Computed values

1. wurtzite CdS (space group P63mc): PBE+D3(BJ) unit-cell volume 100.9 Å³, number of atoms in the cell 4
2. Ta2GdB6 (space group P63/mmc, hexagonal): r²SCAN unit cell volume 188.8 Å³, number of formula units Z 2, volume per atom 10.49 Å³